First-principles data

We ran r²SCAN+U shifted to the HSE06 gap on monoclinic F2 Mn3 O4 (Cm, monoclinic) and found that its calculated excess of the optical onset over the energy gap is 0.13 eV, its photon energy hν at the 10 per micron onset of direct absorption is 2.33 eV, its α_dir(589 nm) is 0.00 per μm and its η_max of an ideal 0.5 μm thick solar cell (direct transitions only) is 14.8 %.